MnFe in P-6m2
functional: r2SCAN
lowest optical phonon frequency at Γ (imaginary shown as negative): 200.8 cm-1
average linear CTE at 300 K: 7.887 ppm/K
CTE perpendicular to c at 300 K: 5.692 ppm/K
α<sub>c</sub> at 300 K: 12.28 ppm/K
mean Gruneisen parameter ⟨γ⟩ (300 K): 1.972
Cp (300 K): 46.98 J/(mol K)

RhPS in P213
functional: PBEsol
lowest optical phonon frequency at Γ (imaginary shown as negative): 167.7 cm-1
average linear CTE at 300 K: 5.666 ppm/K
mean Gruneisen parameter ⟨γ⟩ (300 K): 1.359
Cp (300 K): 62.25 J/(mol K)
entropy at 298.15 K: 57.63 J/(mol K)

CaLaCdCu in F-43m
functional: PBEsol
lowest optical phonon frequency at Γ (imaginary shown as negative): 62.31 cm-1
average linear CTE at 300 K: 16.66 ppm/K
mean Gruneisen parameter ⟨γ⟩ (300 K): 1.494
Cp (300 K): 101.88 J/(mol K)
entropy at 298.15 K: 187.96 J/(mol K)

TaB2 in Pmmn
functional: PET-OMAD-S (machine-learned potential)
lowest optical phonon frequency at Γ (imaginary shown as negative): 156.1 cm-1
average linear CTE at 300 K: 5.114 ppm/K
mean Gruneisen parameter ⟨γ⟩ (300 K): 1.304
Cp (300 K): 51.63 J/(mol K)
entropy at 298.15 K: 47.70 J/(mol K)
lab value: TaB2 (AlB2 type, P6/mmm): heat capacity 48.12 J/(mol K); TaB2 (P6/mmm): linear thermal expansion coefficient 8.2 10⁻⁶/K, standard entropy 44.4 J/(mol K) (298 K)

Al3AsSb2 in P3m1
functional: PET-OMAD-S (machine-learned potential)
lowest optical phonon frequency at Γ (imaginary shown as negative): 45.12 cm-1
average linear CTE at 300 K: 2.549 ppm/K
CTE perpendicular to c at 300 K: 2.936 ppm/K
α<sub>c</sub> at 300 K: 1.776 ppm/K
mean Gruneisen parameter ⟨γ⟩ (300 K): 0.299
Cp (300 K): 135.78 J/(mol K)

MgYPt<sub>2</sub> in Fm-3m
functional: LDA
lowest optical phonon frequency at Γ (imaginary shown as negative): 74.13 cm-1
average linear CTE at 300 K: 13.38 ppm/K
mean Gruneisen parameter ⟨γ⟩ (300 K): 2.347
Cp (300 K): 99.44 J/(mol K)
entropy at 298.15 K: 169.52 J/(mol K)

MgYPdAu in F-43m
functional: PET-OMAD-S (machine-learned potential)
lowest optical phonon frequency at Γ (imaginary shown as negative): 66.06 cm-1
average linear CTE at 300 K: 16.82 ppm/K
mean Gruneisen parameter ⟨γ⟩ (300 K): 2.229
Cp (300 K): 99.40 J/(mol K)
entropy at 298.15 K: 173.08 J/(mol K)

B<sub>3</sub>P<sub>2</sub>Sb in Imm2
functional: r2SCAN
lowest optical phonon frequency at Γ (imaginary shown as negative): 184.4 cm-1
average linear CTE at 300 K: 3.650 ppm/K
mean Gruneisen parameter ⟨γ⟩ (300 K): 0.800
Cp (300 K): 96.60 J/(mol K)
entropy at 298.15 K: 79.14 J/(mol K)

InAlPAs in P222<sub>1</sub>
functional: r2SCAN
lowest optical phonon frequency at Γ (imaginary shown as negative): 62.84 cm-1
average linear CTE at 300 K: 4.194 ppm/K
mean Gruneisen parameter ⟨γ⟩ (300 K): 0.599
Cp (300 K): 89.24 J/(mol K)
entropy at 298.15 K: 116.80 J/(mol K)

AlBNP in Pmc2<sub>1</sub>
functional: PBEsol
lowest optical phonon frequency at Γ (imaginary shown as negative): 160.1 cm-1
average linear CTE at 300 K: 3.799 ppm/K
mean Gruneisen parameter ⟨γ⟩ (300 K): 0.819
Cp (300 K): 65.20 J/(mol K)
entropy at 298.15 K: 49.64 J/(mol K)

Ti2N2S in P-3m1
functional: r2SCAN
lowest optical phonon frequency at Γ (imaginary shown as negative): 154.6 cm-1
average linear CTE at 300 K: 9.199 ppm/K
CTE perpendicular to c at 300 K: 7.451 ppm/K
α<sub>c</sub> at 300 K: 12.70 ppm/K
mean Gruneisen parameter ⟨γ⟩ (300 K): 1.923
Cp (300 K): 96.50 J/(mol K)

AuAgIn in F-43m
functional: PBEsol
lowest optical phonon frequency at Γ (imaginary shown as negative): 110.2 cm-1
average linear CTE at 300 K: 12.94 ppm/K
mean Gruneisen parameter ⟨γ⟩ (300 K): 1.805
Cp (300 K): 75.60 J/(mol K)
entropy at 298.15 K: 146.55 J/(mol K)